At the r2SCAN level, Rb3H6TeO6Cl3 (space group R-3c) shows a unit-cell volume (hexagonal axes) of 1948 Å³, a number of atoms in the cell of 114 and a volume per atom of 17.09 Å³.
At the r²SCAN+rVV10 level, WSb2Se5 (space group R3m) shows a unit cell volume (hexagonal axes, Z = 9) of 1932 Å³.
At the r²SCAN, at 300 K with vibrations level, karrooite (MgTi2O5) (space group Cmcm) shows a volume of the unit cell of 367.4 Å³ and a number of formula units Z of 4.
According to r²SCAN+SOC, A15 Nb3Al (space group Pm-3n) has a unit-cell volume (Z = 2) of 139.3 Å³.
At the PBEsol level, LiBaN (space group P42/mmc) shows a unit cell volume of 119.6 Å³ and a number of atoms in the cell of 6.
At the r2SCAN level, BaIr2BAs (space group I4mm) shows a volume of the conventional unit cell of 194.1 Å³ and a number of formula units Z of 2.
According to BEEF-vdW, Sr2RuAlO6 (space group Fm-3m) (remark: not the ground state) has a conventional cell volume of 474.3 Å³ and a number of formula units Z of 4.
According to r²SCAN+D3(BJ), SiP (space group R3m) has a volume of the unit cell (hexagonal axes, 12 atoms) of 243.0 Å³.
At the SevenNet-0 (machine-learned potential) level, Ti3Cr2 (space group R-3m) (remark: doubtful: it relaxed to a cell whose proportions differ from the given one's by over 8%) shows a conventional cell volume (hexagonal axes) of 217.9 Å³ and a number of formula units Z of 3.
According to PET-OMat-S (machine-learned potential), Pt2NiPdSi2 (space group P-4m2) has a cell volume V of 83.04 Å³, a number of atoms in the cell of 6 and a volume per atom of 13.84 Å³.
At the LDA level, In3YSb2Se6 (space group Cm) shows a cell volume (Z = 2) of 637.0 Å³.
According to AM05, ScPdNi4 (space group F-43m) has a unit cell volume of 297.0 Å³, a number of formula units Z of 4 and a volume per atom of 12.37 Å³.
At the vdW-DF level, AlP3N4 (space group P-43m) shows a unit cell volume of 103.5 Å³, a number of formula units Z of 1 and a volume per atom of 12.94 Å³.
At the r2SCAN level, Y3MnAl3Ge2 (space group P-62m) (remark: not the ground state) shows a unit cell volume of 177.5 Å³ and a number of formula units Z of 1.
At the MACE-MPA-0 (machine-learned potential) level, BaSrHf2O6 (space group P4/mmm) shows a cell volume (10 atoms) of 145.2 Å³.
According to r²SCAN+rVV10, As2TeS2 (space group P-1) has a volume of the conventional unit cell (Z = 2) of 266.4 Å³.
At the r2SCAN level, KCrO2 (space group P63/mmc) (remark: not the ground state) shows a cell volume (8 atoms) of 95.92 Å³.
At the r²SCAN+rVV10 level, Ca4BiAsI2 (space group R-3m) shows a unit cell volume (hexagonal axes, Z = 3) of 784.1 Å³.
According to PET-OMAD-S (machine-learned potential), Ga3AlPN2As (space group Pm) has a unit cell volume of 124.8 Å³ and a number of atoms in the cell of 8.
According to PET-OMat-S (machine-learned potential), Mg4La4Al3CdIn4 (space group P-43m) has a unit cell volume of 408.8 Å³ and a number of atoms in the cell of 16.
At the r2SCAN level, CsScInF7 (space group Pmma) shows a unit cell volume (Z = 2) of 307.4 Å³ and a volume per atom of 15.37 Å³.
According to r2SCAN, ThHg3 (space group P63/mmc) has a volume of the conventional unit cell (8 atoms) of 199.0 Å³ and a volume per atom of 24.88 Å³.
According to r2SCAN, DyMn2Si2 (space group I4/mmm) has a volume of the unit cell (Z = 2) of 157.2 Å³.
According to HISS+SOC, NaIn3P2Te2 (space group P-4m2) has a volume of the unit cell (Z = 1) of 246.7 Å³.